DFT results

According to SevenNet-l3i5 (machine-learned potential), the Cr-Ag compound CrAg8 (I4/mmm) has a formation energy of 0.1 eV per atom.

According to r²SCAN+rVV10, LiTl2CmCl6 (P-1) has a formation energy of -2.0 eV per atom.

At the r2SCAN level, HfNiAs2 (P4/nmm) shows a formation energy of -0.7 eV per atom.

According to r2SCAN, the Mn-Co-Ni-Sn compound MnCoNiSn (P4/nmm) has a formation energy of -0.2 eV per atom.

At the r2SCAN level, the La-Ag-Al compound LaAg2Al10 (Fmmm) shows a formation energy of -0.1 eV per atom.

According to r2SCAN, strontium palladium antimonide (Sr3PdSb2) (Pnma) has a formation energy of -1.2 eV per atom.

According to r2SCAN, the Sr-Mg-Pd compound Sr8MgPd2 (C2/m) has a formation energy of -0.2 eV per atom.

According to r2SCAN, vanadium rhodium germanide (V2Rh3Ge) (Cmmm) has a formation energy of -0.5 eV per atom.